| Crystal | Symmetry | lab value | Functional | DMFT mass enhancement | DMFT electronic specific heat coefficient per formula unit [mJ/(mol K²)] | Largest equal-time local moment ⟨m_z²⟩^(1/2) from dynamical mean-field theory (DMFT) [Bohr magnetons] | Largest long-time local moment (z component, paramagnetic DMFT) [Bohr magnetons] | DMFT bandgap Eg in the PM phase [eV] |
|---|---|---|---|---|---|---|---|---|
| Sr3Ru2O7 | I4/mmm | Sr3Ru2O7 (Ccce): Sommerfeld coefficient = 220 mJ/(mol K²) (zero field, specific heat) | PBEsol+DMFT at 600 K, paramagnetic | 2.8 | 63.0 | 1.85 | 1.2 | 0.0 |